DFT results

r2SCAN+U run on Mg4NiO5 (space group R-3m), temperature: 300 finished: relative weight of four-phonon processes in the scattering of heat-conducting phonons at room temperature (r2SCAN+U Boltzmann transport) = 8.1 %, phonon mean free path at 50% cumulative lattice thermal conductivity at room temperature (BTE, r2SCAN+U) = 18.0 nm